Calculated properties

At the DFT (r2SCAN) level, Ca2Mg2CuP3 (P63/mmc) (temperature: 300 K) shows a phononic part of the thermal conductivity for heat flow along the crystallographic a axis of 6.0 W/(m·K), a lattice thermal conductivity along the b axis of 6.0 W/(m·K) and a lattice thermal conductivity along the c axis of 3.7 W/(m·K).

According to DFT (r2SCAN), ZrNiP (P-6m2) has a V/N of 14.7 Å^3/atom.

At the DFT (r2SCAN) level, Cu2AgAu2Zn2 (C2/m) shows a Fermi-level density of states g(E_F) in the presence of SOC of 0.24 per eV per atom.

According to DFT (r2SCAN), SrCuAgSn2 (I-4m2) has a V/N of 24.2 Å^3/atom.

At the r²SCAN with HSE06 band edges level, crystalline MoZr in contact with a-HfO2 (remark: a learned potential made the glass; doubtful) shows a p-type Schottky barrier of 4.285 eV.

At the mBEEF level, ZrVSe3Te (P3m1) shows a calculated band-gap energy of 0.00 eV.

At the r²SCAN+rVV10 with HSE06 band edges level, In vacancy in AgCd2InS4 (I-42m) (in the growth that favours it most) (remark: further charges may be stable) shows a defect formation energy at the valence band maximum (q = -3) of 6.78 eV.

At the DFT (r2SCAN) level, Föppl-structure Li2O2 shows a CBM effective mass of 0.94 m0.

According to r²SCAN with HSE06 band edges, a vacant O site (Va_O) in Sr2ZnPdO5 (Cmc21) (at (0, 0.36, 0.68), Wyckoff 4a) has a trap level E_t − E_v (+/0) of 1.11 eV and a trap depth E_c − E_t (+/0) of 0.81 eV.

According to r²SCAN + spin-orbit coupling, NiRhIrPd (P4mm) has a Ni orbital moment for magnetization along the c axis of 0.029 μB.

At the DFT (r2SCAN) level, YAgMgF6 (P42nm) (remark: signs depend on the cell's orientation) shows a d33 coefficient for second-harmonic generation of -0.20 pm/V and a d31 coefficient for second-harmonic generation of 0.01 pm/V.

According to DFT (PBEsol), Ca4ZnCuO6 (C2/m) (remark: without LO-TO splitting) has a highest phonon wavenumber at q = 0 (without LO–TO splitting) of 666 1/cm.